Simulation summary

At the r2SCAN meta-GGA level, rhombohedral AgBCu$_{2}$ (R3m) shows an E$_{f}$ of 0.44 eV atom⁻¹.

According to r2SCAN+U, Sr2NiAsO6 (Fm-3m) has an E$_{f}$ of -2.12 eV atom⁻¹.

According to r2SCAN+rVV10 with HSE06 band edges, the NaCl (100) (Fm$\bar{3}$m)/InGaP$_{2}$ (100) (P$\bar{4}$m2) [zincblende (110)] heterointerface, coincidence cell 2 has a valence-band edge of NaCl above that of InGaP$_{2}$ of -3.47 eV and a conduction-band edge of NaCl above that of InGaP$_{2}$ of 1.44 eV.

At the r2SCAN+U level, Ca2LaMn2O7 (Cmcm) shows a magnetization M of 0.00 μB per atom.

According to r2SCAN meta-GGA, CoPt5P (P4/mmm) has a DOS at the Fermi level of 0.43 per eV per atom.

At the HSE06 hybrid DFT level, monoclinic BaO$_{8}$TeV$_{2}$ (C2/m) shows a computed band gap of 2.54 eV.

According to r2SCAN+rVV10, monoclinic Cs$_{3}$Sb$_{2}$ScTe$_{6}$ (C2/m) has a n(Sb 5p) per atom summed over filled states of 2.6, a n(Te 5s) per atom summed over filled states of 1.8, a band center ε_5s − E$_{VBM}$ of occupied Te states of -10.48 eV, a n(Te 5p) per atom summed over filled states of 4.7 and a band center ε_5p − E$_{VBM}$ of occupied Te states of -1.85 eV.

According to r2SCAN meta-GGA, orthorhombic CuPtSb (Cmce) has an E$_{f}$ of -0.25 eV atom⁻¹.

According to r2SCAN meta-GGA, the hexagonal erbium(III) hydride(10$\bar{1}$1) surface (outermost layer 2 H, subsurface H and Er) has a surface energy per unit area of 1.17 J m⁻².

At the AMSET without the carriers' screening of phonons (r2SCAN's bands fitted to HSE06's, with spin-orbit coupling) level, orthorhombic Mo$_{2}$Se$_{3}$Te (Pbcm) (temperature: 300, bands: hse06, carriers: electrons, doping: 19) shows an AMSET-calculated electron mobility μ$_{e}$ at 300 K of 696 cm²/(V s), an AMSET-calculated n-type mobility at 300 K along the axis with the second-highest mobility of 682 cm²/(V s), a fraction of electron scattering due to polar phonons in the pure crystal at 300 K of 81 %, an electron POP scattering rate at 300 K (undoped crystal) of 3.2 per ps, an AMSET carrier mobility at an n-type doping level of 10¹⁹ cm⁻³ and T = 300 K of 140 cm²/(V s) and an AMSET n-type conductivity at 300 K for n = 10¹⁹ cm⁻³ of 224 S/cm.

According to r2SCAN + spin-orbit coupling, Y3BiO3 (C2/m) (remark: The undoped crystal's own electrons and holes change the coefficient by 10 μV/K or more up to 10¹⁹ per cm³ at 600 K and up to 10¹⁹ at 900 K, and the second set's often at heavier doping and lower temperature too. Those values hang on the gap, and on giving electrons and holes the same relaxation time. r2SCAN usually makes a gap too narrow. HSE06 gives these bands a gap of 0.70 eV) has a Seebeck coeff. (intrinsic, 3rd most conductive direction, 300 K) of -27 μV K⁻¹, a Seebeck coeff. (intrinsic, 3rd most conductive direction, 600 K) of -89 μV K⁻¹ and a Seebeck coeff. (intrinsic, 3rd most conductive direction, 900 K) of -124 μV K⁻¹.

At the r2SCAN meta-GGA level, orthorhombic InSr$_{3}$Zn$_{2}$ (Cmmm) shows an average volume of strontium atoms by Bader partitioning of 22.1 Å3, an average volume of zinc atoms by Bader partitioning of 37.4 Å3 and an average volume of indium atoms by Bader partitioning of 43.9 Å3.

At the r2SCAN+rVV10 level, monoclinic Br$_{4}$Cl$_{4}$Hg$_{2}$PdRb$_{2}$ (C2/m) shows a ΔE$_{hull}$ of 0.0 meV atom⁻¹, an E$_{coh}$ of 2.62 eV atom⁻¹, a ρ$_{calc}$ of 5.07 g/cm3 and a formation energy per atom including spin-orbit coupling of -1.170 eV atom⁻¹.

According to r2SCAN meta-GGA, TlPd2Se3 (P-3m1) has a high-frequency dielectric constant of 22.2, an ε$_{ionic}$ of 5.40, a refraction index of 4.71, a birefringence Δn of 0.178, a R (below E$_{g}$) of 0.422 and a clamped-ion polarisability of 29.7 Å³ per formula unit.

At the HSE06 hybrid DFT level, trigonal F$_{6}$IrNaTl (P$\bar{3}$1c) shows a computed minimum vertical gap between the valence and conduction bands of 1.95 eV.

At the r2SCAN meta-GGA level, tungsten-site zirconium ($\mathrm{Zr_{W}}$) in delta-tungsten mononitride (1 in 18) shows a density of states within about 0.4 eV of the Fermi energy of 0.484 states/eV per atom.

At the r2SCAN meta-GGA level, monoclinic AgAu$_{2}$PtSr$_{8}$ (P2/m) shows a n(Pt 5d) per atom summed over filled states of 9.6, a mean energy of the filled platinum 5d states measured from the Fermi level of -2.97 eV, a n(Ag 4d) per atom summed over filled states of 9.9, a mean energy of the filled silver 4d states measured from the Fermi level of -5.23 eV, a n(Au 5d) per atom summed over filled states of 9.9 and a mean energy of the filled gold 5d states measured from the Fermi level of -4.87 eV.

At the r2SCAN meta-GGA level, tetragonal AlCuO$_{4}$Si (I$\bar{4}$) shows a θ$_{D}$ from elastic constants of 460.4 K.

According to r2SCAN meta-GGA, the Ru$_{3}$Sc–ZrO$_{2}$ interface (remark: a learned potential made the glass; this method failed a lab check: effective work function on HfO₂) has a metal gate effective work function of 3.875 eV.

According to r2SCAN meta-GGA, the orthorhombic CrS$_{3}$Y(121) surface (Pnma) (outermost layer 3 S, subsurface S, from the bulk band edges) has a surface ionisation energy of 6.29 eV.

At the r2SCAN meta-GGA level, CaY2 (P-3m1) shows an optical dielectric constant (real part, 633 nm) of -4.6 and an imaginary dielectric function ε$_{2}$(633 nm) of 14.

At the r2SCAN meta-GGA level, tetragonal AgCu$_{4}$Zn$_{8}$ (I4/mmm) shows a Cu–Cu nearest-neighbor distance of 2.47 Å, a NN Cu–Zn separation of 2.47 Å and a NN Ag–Zn separation of 2.88 Å.

According to r2SCAN meta-GGA, orthorhombic Ag$_{6}$CaSn$_{6}$ (Immm) has an interband part of Im ε(ω) at a photon energy of 0.5 eV of 122, an interband part of Im ε(ω) at a photon energy of 0.75 eV of 66, an interband part of Im ε(ω) at a photon energy of 1 eV of 46, an interband part of Im ε(ω) at a photon energy of 1.25 eV of 37, an interband part of Im ε(ω) at a photon energy of 1.5 eV of 36 and an interband part of Im ε(ω) at a photon energy of 2 eV of 26.

According to r2SCAN+rVV10 with HSE06 band edges, the Al (100) (Fm$\bar{3}$m)/Ba$_{2}$In$_{2}$O$_{5}$ (100) (Ima2) contact (remark: this method failed a lab check: a barrier's change between two metals on one substrate) has an n-type SBH of -0.114 eV and a p-type SBH of 2.29 eV.

At the DFT (PBEsol) level, tetragonal AgBS$_{2}$ (I$\bar{4}$2d) shows a static dielectric constant of 9.9.

At the r2SCAN+U level, monoclinic AcBa$_{2}$MoO$_{6}$ (P2$_{1}$/c) shows a VB effective density of states at 300 K of 2.2e+20 cm⁻³, a valence-band separation E$_{v1}$ − E$_{v2}$ within the VBM spin channel of 0.00 eV and an energy separation between the spin-up and spin-down valence-band maxima of 1.65 eV.

At the r2SCAN meta-GGA level, tetragonal Nb$_{2}$Pd$_{9}$Sb (P4/mmm) shows a NN Nb–Pd separation of 2.69 Å, a Pd–Pd nearest-neighbor distance of 2.75 Å and a NN Pd–Sb separation of 2.80 Å.

According to r2SCAN meta-GGA, orthorhombic NSc$_{3}$Zn (Imma) has an absorptance averaged over the solar spectrum in the opaque limit of 53 %, a T$_{vis}$ of a 10 nm film of 27 %, a width of the hyperbolic region of 0.00 eV and a mean imaginary dielectric constant ε₂ due to interband transitions at wavelengths of 800 to 2500 nm of 21.

According to r2SCAN meta-GGA, Sc2NiAl3 (P63/mmc) has a computed band gap of 0.00 eV.

According to HSE06 + spin-orbit coupling, conduction-band electrons in monoclinic AsPSiZn (Cc) has an absolute Seebeck coefficient S(T = 300 K) at doping level N = 1e+18 cm⁻³ of -413 μV K⁻¹, an absolute Seebeck coefficient S(T = 300 K) at doping level N = 1e+19 cm⁻³ of -233 μV K⁻¹, an absolute Seebeck coefficient S(T = 300 K) at doping level N = 1e+20 cm⁻³ of -116 μV K⁻¹ and an absolute Seebeck coefficient S(T = 300 K) at doping level N = 1e+21 cm⁻³ of -33 μV K⁻¹.

At the r2SCAN meta-GGA level, orthorhombic BaGa$_{2}$Se$_{4}$ (Cccm) shows a modulus of rigidity of 17 GPa and an elastic modulus (E) of 43 GPa.

At the HSE06 hybrid DFT level, the Ta 4f7/2 core level of ZnTa2O6 (P42/mnm) shows a core-electron binding energy (CEBE) measured from the VB top of 23.06 eV.